DFT results

Task: estimate the G0W0@r2SCAN, with spin-orbit coupling where it matters, at 300 K result for ZnInGaGeAs$_{4}$ (Pc, #7).
Answer: G0W0 electron density-of-states effective mass 0.05 m0